| Crystal | Symmetry | Theory | Remark | Result |
|---|---|---|---|---|
| Sr2ZnSn2OS6 | P-421m | BEEF-vdW | - | cell volume (Z = 2) 624.0 Å³ |
| Cs<sub>2</sub>Hf<sub>2</sub>KMo<sub>2</sub>N<sub>8</sub>Rb | #29 | HSE06 | - | cell volume 1278 Å³; number of formula units Z 4; volume per atom 19.97 Å³ |
| CsCl-type AgMg | - | LDA | - | cell volume (2 atoms) 34.14 Å³ |
| Cd<sub>3</sub>S<sub>2</sub>Te | #156 | Stillinger-Weber (force field) | - | cell volume (Z = 1) 165.6 Å³ |
| chalcopyrite cadmium germanium phosphide | - | LDA | - | cell volume 344.1 Å³; number of atoms in the cell 16 |
| simple cubic antimony | - | PET-OMAD-S (machine-learned potential) | - | cell volume 28.68 Å³; number of atoms in the cell 1; volume per atom 28.68 Å³ |
| AlO<sub>6</sub>OsSr<sub>2</sub> | #225 | r²SCAN | - | cell volume (40 atoms) 460.8 Å³ |
| InO<sub>3</sub>Sc | #194 | PBE | - | cell volume 134.1 Å³; number of formula units Z 2; volume per atom 13.41 Å³ |
| Ni<sub>2</sub>Sb<sub>2</sub>SrZr | #160 | PBE | - | cell volume (hexagonal axes, Z = 3) 405.6 Å³; volume per atom 22.53 Å³ |
| As<sub>2</sub>Te<sub>3</sub> (arsenic(III) telluride) | #14 | r²SCAN | - | cell volume (20 atoms) 661.2 Å³; volume per atom 33.06 Å³ |
| ZrPt2Ni | P4/mmm | EAM (force field) | doubtful: it relaxed to a cell whose proportions differ from the given one's by over 8% | cell volume (4 atoms) 62.90 Å³ |
| TaNbN2 | Pmm2 | PBE | - | cell volume 43.62 Å³; number of atoms in the cell 4 |